Computed values

Task: estimate the r2SCAN+rVV10 result for KAg2NbSe4 (space group Ama2).
Answer: unit cell volume (Z = 4) 927.7 Å³

Q: What does mBEEF give for AgLaS (space group P4/nmm)?
A: The unit-cell volume (6 atoms) is 175.0 Å³.

Q: What does PET-OMat-S (machine-learned potential) give for Ti2VHfO8 (space group Cmm2)?
A: The cell volume is 266.8 Å³ and the number of formula units Z is 2.

Task: estimate the r2SCAN result for Al25Si4 (space group I-43m).
Answer: unit cell volume 943.1 Å³ and number of formula units Z 2

Task: estimate the MACE-MPA-0 (machine-learned potential) result for Co3Ag2Cu2 (space group R3m).
Answer: volume of the unit cell (hexagonal axes, 21 atoms) 282.3 Å³

Task: estimate the PET-OMat-S (machine-learned potential) result for NiMnSc2 (space group P4/mmm).
Answer: volume of the conventional unit cell 65.87 Å³ and number of atoms in the cell 4

Task: estimate the r2SCAN+rVV10 result for ZrPI (space group P3m1).
Answer: unit cell volume 84.04 Å³ and number of atoms in the cell 3

Task: estimate the r2SCAN result for InAgTe2 (space group Amm2).
Answer: unit cell volume 1097 Å³, number of formula units Z 8 and volume per atom 34.27 Å³

Q: What does rev-vdW-DF2 give for GeAs4Te7 (space group P-1)?
A: The unit cell volume is 348.7 Å³ and the number of atoms in the cell is 12.

Q: What does SevenNet-0 (machine-learned potential) give for HgPb2F6 (space group I4/mmm)?
A: The cell volume V is 301.8 Å³ and the number of formula units Z is 2.

Task: estimate the r2SCAN result for Zr2CaO5 (space group C2/c).
Answer: unit cell volume 416.0 Å³ and number of formula units Z 4

Task: estimate the PBEsol result for In2AuPd2 (space group P3m1).
Answer: conventional cell volume 94.45 Å³ and number of formula units Z 1